Simulation summary

When Ag8 Al1 (#139) is calculated with r2SCAN-L, the volume per atom is 17.4 Å^3/atom.